First-principles data

r²SCAN gives Ba2Mg3AuSn4 (P-4m2) a volume of the unit cell (10 atoms) of 282.8 Å³.
BEEF-vdW gives AlNi7 (P2/m) a unit-cell volume (Z = 1) of 90.46 Å³.
r²SCAN predicts that tetragonal EuCoO2 (P4/mmm) has a conventional cell volume of 49.16 Å³ and a number of formula units Z of 1.
r²SCAN predicts that orthorhombic Al2Ge (Cmcm) has a cell volume of 1353 Å³ and a number of formula units Z of 24.
r²SCAN+rVV10 predicts that rocksalt BaO has a unit cell volume of 168.0 Å³, a number of atoms in the cell of 8 and a volume per atom of 21.00 Å³.
GGA-PBEsol predicts that Pb2HgO2Cl2 (C2/m) has a conventional cell volume (14 atoms) of 302.1 Å³.
r²SCAN+rVV10 predicts that orthorhombic Ag2S (Cmcm) has a cell volume of 232.3 Å³, a number of atoms in the cell of 12 and a volume per atom of 19.36 Å³.
HSE gives trigonal Si5Sn (P3m1) a unit-cell volume of 133.7 Å³ and a number of formula units Z of 1.